DFT results

When Mn4CrS8 in R-3m is calculated with r²SCAN+SOC, the spin magnetisation is 0.88 T.
When CoNi2Pt in I-4m2 is calculated with r²SCAN+SOC, the spin magnetisation is 0.94 T.
When VNiRuGe in I-4m2 is calculated with r²SCAN+SOC, the spin magnetisation is 0.22 T.
When ScCoNiSi2 in I-4m2 is calculated with r²SCAN+SOC, the spin magnetisation is 0.18 T.
When TiFe4Rh in F-43m is calculated with r²SCAN+SOC, the spin magnetisation is 1.53 T.
We ran r²SCAN+SOC on Ni9Cu2Zn in P4/mmm and found that its spin magnetisation is 0.42 T.
When LaHfCo10 in Pmmm is calculated with r²SCAN+SOC, the spin magnetisation is 1.06 T.
When Rh2CuZn in P4/mmm is calculated with r²SCAN+SOC, the spin magnetisation is 0.21 T.
Experiment gives CuFe2O4 (tetragonal spinel, I41/amd) a saturation magnetisation of 0.17 T (298 K, slow cooled). We ran r²SCAN+SOC on copper ferrite in P4122 and found that its spin magnetisation is 0.16 T.
We ran r²SCAN+SOC on Co2Ni8Pd in C2/m and found that its spin magnetisation is 0.95 T.
We ran r²SCAN+SOC on MoFeSb in F-43m and found that its spin magnetisation is 0.22 T.
When V4Mn5Al in P4/mmm is calculated with r²SCAN+SOC, the spin magnetisation is 0.40 T.